Simulation summary

rhombohedral Sc2N in R-3m
functional: DFT (r2SCAN)
magnetic moment: 0.00 μB/formula unit

NaMnBi in P4/nmm
functional: TPSSh
magnetic moment: 0.00 μB/formula unit

Mg4ZnNi3O8 in P-6m2
functional: hybrid DFT (HSE06)
remark: another spin order may be lower
magnetic moment: 6.00 μB/formula unit

Ba2H3PO4(HPO3)2 in P1
functional: DFT (r2SCAN)
magnetic moment: 0.00 μB/formula unit

rhombohedral ZrNaSe2 in R-3m
functional: r²SCAN+rVV10
magnetic moment: 0.00 μB/formula unit

cubic ThAl2SrO6 in Fm-3m
functional: DFT (r2SCAN)
magnetic moment: 0.00 μB/formula unit

tetragonal Al5CsSb4Te2 in I-4m2
functional: r²SCAN+rVV10
magnetic moment: 0.00 μB/formula unit

cubic perovskite CoSrO3 in Pm-3m
functional: DFT-PBE
magnetic moment: 2.59 μB/formula unit

orthorhombic TlPO3 in Pnma
functional: r²SCAN+rVV10
magnetic moment: 0.00 μB/formula unit

orthorhombic Cu5Tl2Te5 in Cmcm
functional: DFT-PBEsol
magnetic moment: 0.00 μB/formula unit

monoclinic Np2BrF6 in C2/m
functional: DFT (r2SCAN)
magnetic moment: 7.00 μB/formula unit

Fe6PtPd in Fm-3m
functional: DFT (r2SCAN)
remark: another spin order may be lower
magnetic moment: 18.67 μB/formula unit

NaBe3AlC2H2 in P63mc
functional: DFT (r2SCAN)
magnetic moment: 0.00 μB/formula unit

orthorhombic MnCd2RbCsTe4 in Ima2
functional: r²SCAN+rVV10
magnetic moment: 0.00 μB/formula unit

trigonal Mo2Ti2CN3 in P3m1
functional: rSCAN
remark: doubtful; another spin order may be lower
magnetic moment: 1.52 μB/formula unit

orthorhombic NiGd in Cmcm
functional: DFT (r2SCAN)
magnetic moment: 7.4 μB/formula unit